First-principles data

According to r2SCAN+SOC, C1 Ge3 Ta1 (space group No. 221) has a volume of the conventional unit cell of 76.08 Å³, a number of formula units Z of 1 and a volume per atom of 15.22 Å³.

According to PET-OMAD-S (machine-learned potential), Ga2Al2N3P (space group Pmm2) has a volume of the conventional unit cell of 102.6 Å³ and a number of atoms in the cell of 8.